Computed values

Calculations on the (100) face of Ba$_2$AgAu$_3$Zn$_4$ intermetallic (#115) (BaAu$_2$Zn$_2$ termination above BaAgAuZn$_2$) with DFT-r2SCAN yield a work function of 3.28 eV.
Calculations on the (100) face of barium iridium oxide (Ba$_2$Ir$_3$O$_9$) (#197) with DFT-r2SCAN yield a work function of 3.14 eV.
Calculations on the (100) B20 RuGe surface with DFT-r2SCAN yield a work function of 4.60 eV.
With DFT-r2SCAN, we obtain for the (11-20) surface of Ag6VF12 (R-3) a work function of 6.22 eV.
Calculations on the (001) surface of NbCoRuPt (Pmmm) (ending in CoPt over NbRu) with DFT-r2SCAN yield a work function of 4.48 eV.
Calculations on the (20$\bar{1}$) face of nickel titanium sulfide (NiTi$_2$S$_4$) (#12) (S termination above Ti) with DFT-r2SCAN yield a work function of 4.76 eV.
Calculations on a (11$\bar{2}$0) slab of InGa$_4$Bi intermetallic (about 7 Å thick, with Sn for the outermost Ga) with DFT-HSE06 yield a work function of 3.73 eV.
Calculations on the (211) face of CuAu$_8$ intermetallic (#139) with DFT-r2SCAN yield a work function of 4.99 eV.
With DFT-r2SCAN, we obtain for the (111) face of cerium rhodium boride (CeRh$_3$B) (#221) (a half layer of B termination above CeRh$_3$) a work function of 4.13 eV.
Calculations on a sheet of Au2SbF8 (C2/m) (1 layer) with r2SCAN+D3(BJ) (remark: doubtful) yield a work function of 8.17 eV.
Calculations on the (111) face of ThAl$_3$ intermetallic (#221) with DFT-r2SCAN yield a work function of 3.71 eV.
Calculations on the (10$\bar{1}$0) Y$_3$P$_2$Se surface (#164) (Y (out of YP) termination above P (out of YP) and YSe) with DFT-r2SCAN yield a work function of 2.94 eV.